SrSc2(SeO3)4 in P-1, no. 2, Sr antisite on the Sc site (SrSc), atomic position 1e: 0.5, 0.5, 0
functional: DFT-HSE06
remark: further charges may be stable
donor level (+/0) above Ev: 0.60 eV
donor level (+/0) below Ec: 5.03 eV
acceptor level (0/-) above Ev: 0.63 eV
acceptor level (0/-) below Ec: 5.00 eV

ordered Mg0.25Cd0.75O in P-43m, no. 215, In at the Cd position (InCd)
functional: r2SCAN with HSE06 band edges
remark: Its formation energy is below zero at every Fermi level, so either the crystal takes up this defect in bulk, or a competing phase that would limit it isn't listed
donor level (+/0) above Ev: 1.80 eV
donor level (+/0) below Ec: 0.03 eV

Cd2GeSiP4 in I-4, Al on Si's site
functional: r2SCAN with HSE06 band edges
acceptor level (0/-) above Ev: 0.03 eV
acceptor level (0/-) below Ec: 2.05 eV

delafossite CuRhO2, O vacancy (VO)
functional: r2SCAN with HSE06 band edges
remark: further charges may be stable
acceptor level (0/-) above Ev: 1.89 eV
acceptor level (0/-) below Ec: 0.36 eV

triclinic La2W2O9, H interstitial defect (H(i))
functional: DD-RSH-CAM
donor level (+/0) above Ev: 4.44 eV
donor level (+/0) below Ec: 1.15 eV
acceptor level (0/-) above Ev: 5.25 eV
acceptor level (0/-) below Ec: 0.34 eV

Mg3WO6 in R-3, no. 148, Al at the Mg position (AlMg)
functional: r2SCAN with HSE06 band edges
donor level (+/0) above Ev: 3.92 eV
donor level (+/0) below Ec: 0.89 eV

Cd3SeS2 in Fdd2, no. 43, F at the Se position (FSe)
functional: DFT-HSE06
donor level (+/0) above Ev: 1.87 eV
donor level (+/0) below Ec: 0.02 eV

Ba4B2ON4 in Cmce, no. 64, N antisite on the B site (NB)
functional: r2SCAN with HSE06 band edges
remark: further charges may be stable
double acceptor level (-/2-) above Ev: 3.32 eV
double acceptor level (-/2-) below Ec: 0.68 eV